1. La2Pd6Zn (P-3m1): r²SCAN abs(CQ) for Pd 199 MHz, position of the highest-frequency peak in the palladium NQR spectrum 54.9 MHz, Vzz(Zn) -5.32 ×10²¹ V/m², asymmetry parameter of the electric field gradient at Zn 0.00, abs(CQ) for Zn 15.7 MHz, position of the highest-frequency peak in the zinc NQR spectrum 4.71 MHz
2. (C6H8N4)Cl2 (C2/m): r²SCAN+rVV10 abs(CQ) for Cl 6.99 MHz, position of the highest-frequency peak in the chlorine NQR spectrum 3.65 MHz
3. NH4OCl (P2_1/c): r²SCAN+rVV10 abs(CQ) for Cl 3.37 MHz, position of the highest-frequency peak in the chlorine NQR spectrum 1.93 MHz, Vzz(O) 25.7 ×10²¹ V/m², asymmetry parameter of the electric field gradient at O 0.80, abs(CQ) for O 15.9 MHz, position of the highest-frequency peak in the oxygen NQR spectrum 4.36 MHz
4. Mo2ZnBa3O9 (C2): r²SCAN+U abs(CQ) for Mo 2.28 MHz, position of the highest-frequency peak in the molybdenum NQR spectrum 0.675 MHz
5. MnCaSr3O6 (R-3c): r²SCAN+U abs(CQ) for Ca 7.04 MHz, position of the highest-frequency peak in the calcium NQR spectrum 1.51 MHz, Vzz(Mn) -0.33 ×10²¹ V/m², asymmetry parameter of the electric field gradient at Mn 0.00, abs(CQ) for Mn 2.67 MHz, position of the highest-frequency peak in the manganese NQR spectrum 0.801 MHz
6. Ba6Pt2S (R-3): r²SCAN abs(CQ) for S 2.32 MHz, position of the highest-frequency peak in the sulfur NQR spectrum 1.16 MHz
7. Ba2SrGa2Al3 (P63/mmc): r²SCAN abs(CQ) for Sr 2.51 MHz, position of the highest-frequency peak in the strontium NQR spectrum 0.419 MHz, Vzz(Ga) -3.79 ×10²¹ V/m², asymmetry parameter of the electric field gradient at Ga 0.00, abs(CQ) for Ga 15.7 MHz, position of the highest-frequency peak in the gallium NQR spectrum 7.84 MHz
8. InGd2SbO7 (Imma): r²SCAN abs(CQ) for Sb 153 MHz, position of the highest-frequency peak in the antimony NQR spectrum 44.8 MHz
9. Hf2Zr2O (P4/mmm): r²SCAN abs(CQ) for O 0.126 MHz, position of the highest-frequency peak in the oxygen NQR spectrum 0.038 MHz
10. BiSbS3 (Pnma): r²SCAN+rVV10 abs(CQ) for Sb 237 MHz, position of the highest-frequency peak in the antimony NQR spectrum 70.9 MHz
11. In2RuMgBa (P4/mmm): r²SCAN abs(CQ) for Mg 18.2 MHz, position of the highest-frequency peak in the magnesium NQR spectrum 5.46 MHz, Vzz(Ru) 0.44 ×10²¹ V/m², asymmetry parameter of the electric field gradient at Ru 0.00, abs(CQ) for Ru 4.85 MHz, position of the highest-frequency peak in the ruthenium NQR spectrum 1.45 MHz
12. NbMgSc (P4/nmm): r²SCAN abs(CQ) for Mg 1.58 MHz, position of the highest-frequency peak in the magnesium NQR spectrum 0.473 MHz, Vzz(Nb) 8.89 ×10²¹ V/m², asymmetry parameter of the electric field gradient at Nb 0.00, abs(CQ) for Nb 68.8 MHz, position of the highest-frequency peak in the niobium NQR spectrum 11.5 MHz
13. BiCoPaO5 (C2/c): r²SCAN+U abs(CQ) for Co 55.2 MHz, position of the highest-frequency peak in the cobalt NQR spectrum 11.2 MHz
14. InCu2Mg2 (P4/mbm): r²SCAN abs(CQ) for Cu 14.2 MHz, position of the highest-frequency peak in the copper NQR spectrum 8.14 MHz, Vzz(In) 15.9 ×10²¹ V/m², asymmetry parameter of the electric field gradient at In 0.00, abs(CQ) for In 296 MHz, position of the highest-frequency peak in the indium NQR spectrum 49.3 MHz
15. ordered Ba0.5Sr0.5Pd (Pmc2_1): r²SCAN abs(CQ) for Sr 38.0 MHz, position of the highest-frequency peak in the strontium NQR spectrum 6.21 MHz
16. ordered Hf0.5Ti0.5Rh (P4/mmm): r²SCAN abs(CQ) for Ti 2.54 MHz, position of the highest-frequency peak in the titanium NQR spectrum 0.543 MHz, Vzz(Rh) -2.85 ×10²¹ V/m², asymmetry parameter of the electric field gradient at Rh 0.34
17. LaNaSiO4 (Pnma): r²SCAN abs(CQ) for La 81.1 MHz, position of the highest-frequency peak in the lanthanum NQR spectrum 15.9 MHz, Vzz(Si) 0.41 ×10²¹ V/m², asymmetry parameter of the electric field gradient at Si 0.81
18. Ti3MoNi (Cmcm): r²SCAN abs(CQ) for Ni 9.43 MHz, position of the highest-frequency peak in the nickel NQR spectrum 4.73 MHz
19. Al2Au2Ba (I4/mmm): r²SCAN abs(CQ) for Al 2.27 MHz, position of the highest-frequency peak in the aluminum NQR spectrum 0.681 MHz
20. SrPdAu2Ge (Imm2): r²SCAN abs(CQ) for Pd 96.1 MHz, position of the highest-frequency peak in the palladium NQR spectrum 28.3 MHz, Vzz(Ge) -1.07 ×10²¹ V/m², abs(CQ) for Ge 5.05 MHz, position of the highest-frequency peak in the germanium NQR spectrum 0.827 MHz
21. TiCu4Zn3 (P4/mmm): r²SCAN abs(CQ) for Cu 2.31 MHz, position of the highest-frequency peak in the copper NQR spectrum 1.18 MHz
22. Pd2NiSr2 (Immm): r²SCAN abs(CQ) for Ni 4.47 MHz, position of the highest-frequency peak in the nickel NQR spectrum 2.31 MHz, Vzz(Pd) -9.72 ×10²¹ V/m², asymmetry parameter of the electric field gradient at Pd 1, abs(CQ) for Pd 155 MHz, position of the highest-frequency peak in the palladium NQR spectrum 41.1 MHz
23. Ca5Sb3Br (P6_3/mcm): r²SCAN+rVV10 abs(CQ) for Br 11.3 MHz, position of the highest-frequency peak in the bromine NQR spectrum 5.66 MHz
24. In3NbTi4 (I4/mmm): r²SCAN abs(CQ) for Nb 14.2 MHz, position of the highest-frequency peak in the niobium NQR spectrum 2.36 MHz